Computed values

r2SCAN + SOC gives V2RhIr (No. 123) an orbital moment μL of V with magnetisation parallel to [1 −1 0] of -0.007 Bohr magnetons.

r2SCAN + SOC gives Zr4CoZn (No. 124) an orbital magnetic moment of cobalt with spins along the a axis of 0.019 Bohr magnetons.

r2SCAN + SOC gives C26H22CuN8O12 (P-1) a Cu orbital moment for magnetization along [1 −0.40 0.05] of 0.022 Bohr magnetons and a Cu orbital moment for magnetization along [−0.05 1 0.71] of 0.022 Bohr magnetons.

r2SCAN + SOC predicts that MgTi2VO6 (No. 146) has an orbital magnetic moment of vanadium with spins along c of -0.028 Bohr magnetons and an orbital magnetic moment of vanadium with spins along the a axis of -0.026 Bohr magnetons.

r2SCAN + SOC predicts that ScMgCo (No. 63) has a μ_orb of Sc (spins ∥ b) of -0.005 Bohr magnetons, a μ_orb of Co (spins ∥ b) of 0.058 Bohr magnetons, an orbital magnetic moment of scandium with spins along the a axis of -0.004 Bohr magnetons and an orbital magnetic moment of cobalt with spins along the a axis of 0.049 Bohr magnetons.

r2SCAN + SOC predicts that VCo2Ni (R-3m) has an orbital magnetic moment of cobalt with spins along c of 0.040 Bohr magnetons, an orbital magnetic moment of nickel with spins along c of 0.013 Bohr magnetons and an orbital magnetic moment of cobalt with spins along the a axis of 0.040 Bohr magnetons.

r2SCAN + SOC gives Fe3Co (No. 129) an orbital magnetic moment of cobalt with spins along c of 0.060 Bohr magnetons and an orbital magnetic moment of cobalt with spins along the a axis of 0.061 Bohr magnetons.

r2SCAN + SOC gives CrFeCoGe (Imm2) an orbital magnetic moment of cobalt with spins along the a axis of 0.041 Bohr magnetons and an orbital magnetic moment of cobalt with spins along c of 0.046 Bohr magnetons.

r2SCAN + SOC predicts that Li2MnOF3 (P41) has an orbital magnetic moment of manganese with spins along the a axis of -0.012 Bohr magnetons.

r2SCAN + SOC predicts that Sc3CoCu2 (No. 65) has an orbital magnetic moment of cobalt with spins along c of 0.046 Bohr magnetons, an orbital magnetic moment of copper with spins along c of -0.002 Bohr magnetons, a μ_orb of Co (spins ∥ b) of 0.044 Bohr magnetons and a μ_orb of Cu (spins ∥ b) of -0.001 Bohr magnetons.

r2SCAN + SOC gives VWSb (No. 139) an orbital magnetic moment of tungsten with spins along c of -0.011 Bohr magnetons, an orbital magnetic moment of vanadium with spins along the a axis of -0.031 Bohr magnetons and an orbital magnetic moment of tungsten with spins along the a axis of -0.005 Bohr magnetons.

r2SCAN + SOC gives NiRh2Ir (I4/mmm) a Rh orbital moment for magnetization along [0 1 0.32] of 0.007 Bohr magnetons and an orbital magnetic moment of rhodium with spins along the a axis of 0.004 Bohr magnetons.

r2SCAN + SOC gives WCo (No. 194) an orbital magnetic moment of cobalt with spins along c of 0.040 Bohr magnetons and an orbital magnetic moment of cobalt with spins along the a axis of 0.055 Bohr magnetons.

r2SCAN + SOC gives TaV2Fe3 (P4/mmm) an orbital magnetic moment of tantalum with spins along c of -0.005 Bohr magnetons, an orbital magnetic moment of vanadium with spins along c of -0.018 Bohr magnetons and an orbital magnetic moment of vanadium with spins along the a axis of -0.026 Bohr magnetons.

r2SCAN + SOC predicts that CuMn4AlSe8 (No. 216) has an orbital magnetic moment of copper with spins along the a axis of 0.011 Bohr magnetons and an orbital magnetic moment of manganese with spins along the a axis of 0.015 Bohr magnetons.

r2SCAN + SOC predicts that NbMn2Pt9 (No. 123) has an orbital magnetic moment of niobium with spins along c of 0.001 Bohr magnetons and an orbital magnetic moment of niobium with spins along the a axis of 0.005 Bohr magnetons.